When CoAuAgIn2 in P3m1 is calculated with MACE-MPA-0 (machine-learned potential), the ΔEf is 0.06 eV per atom.
We ran TM on Pt7Ag in Fm-3m and found that its ΔEf is -0.01 eV per atom.
When double perovskite Ca2FeOsO6 is calculated with r2SCAN+U, the ΔEf is -2.31 eV per atom.
When CeRuAl in Pnma is calculated with DFT-r2SCAN, the ΔEf is -0.61 eV per atom.